formula  symmetry  theory  remark  result
IrCu₅  C2/m  r²SCAN  -  elastic constant C46 16.9 GPa
InSn2  I4/mmm  r²SCAN  elastically unstable  elastic constant C11 54.7 GPa; elastic constant C12 38.7 GPa; elastic constant C13 46.8 GPa; elastic constant C33 44.2 GPa; elastic constant C44 13.4 GPa; elastic constant C66 -1.4 GPa
C₈H₁₆Mn₃N₆O₁₆  P1̄  r2SCAN+U+rVV10  -  elastic constant C44 14.0 GPa; elastic constant C55 18.6 GPa; elastic constant C66 17.7 GPa; elastic constant C14 3.8 GPa; elastic constant C15 -7.5 GPa; elastic constant C16 -18.7 GPa
Ca₂CuTeO₆  P2₁/c  r²SCAN  elastically unstable  elastic constant C44 91.6 GPa; elastic constant C55 74.7 GPa; elastic constant C66 -61.2 GPa; elastic constant C15 -11.0 GPa; elastic constant C25 4.9 GPa; elastic constant C35 -15.3 GPa
Pd₈Cu₃  C2/m  r²SCAN  -  elastic constant C44 80.5 GPa; elastic constant C55 45.6 GPa; elastic constant C66 80.3 GPa; elastic constant C15 -23.0 GPa; elastic constant C25 -1.9 GPa; elastic constant C35 26.4 GPa
Sc₂ZnGa  P4/mmm  r²SCAN  -  elastic constant C11 117 GPa; elastic constant C12 67.3 GPa; elastic constant C13 67.1 GPa; elastic constant C33 121 GPa; elastic constant C44 82.0 GPa; elastic constant C66 78.5 GPa
praseodymium orthotantalate  P2₁/c  r²SCAN  -  elastic constant C44 117 GPa; elastic constant C55 55.2 GPa; elastic constant C66 8.6 GPa; elastic constant C15 3.1 GPa; elastic constant C25 13.0 GPa; elastic constant C35 -16.1 GPa
RhPdGe  Pnma  r²SCAN  -  elastic constant C11 169 GPa; elastic constant C12 156 GPa; elastic constant C13 163 GPa; elastic constant C22 263 GPa; elastic constant C23 166 GPa; elastic constant C33 303 GPa
Ca3Pt4As4  Pmmm  r²SCAN  -  elastic constant C44 42.1 GPa; elastic constant C55 35.9 GPa; elastic constant C66 4.8 GPa
Ca2PtIrO6  C2/m  r²SCAN  -  elastic constant C44 52.9 GPa; elastic constant C55 70.1 GPa; elastic constant C66 52.0 GPa; elastic constant C15 -1.7 GPa; elastic constant C25 -3.1 GPa; elastic constant C35 -5.9 GPa
YSc3Mg3  P63/m  r²SCAN  -  elastic constant C11 76.8 GPa; elastic constant C12 40.2 GPa; elastic constant C13 24.1 GPa; elastic constant C33 95.1 GPa; elastic constant C44 25.7 GPa
Sc₂ZrCoCu₂Al₃  Amm2  r²SCAN  -  elastic constant C44 46.0 GPa; elastic constant C55 79.7 GPa; elastic constant C66 78.1 GPa
La5Ge2C2  Pbam  r²SCAN  -  elastic constant C44 40.8 GPa; elastic constant C55 39.5 GPa; elastic constant C66 21.3 GPa
MgPtZn₃  P2₁/m  r²SCAN  -  elastic constant C46 -11.5 GPa
HZO  P4̄m2  r²SCAN  -  elastic constant C11 385 GPa; elastic constant C12 237 GPa; elastic constant C13 67.0 GPa; elastic constant C33 307 GPa; elastic constant C44 18.3 GPa; elastic constant C66 178 GPa
Ba2Ga3Sn  Fmmm  r²SCAN  -  elastic constant C44 26.7 GPa; elastic constant C55 40.2 GPa; elastic constant C66 28.5 GPa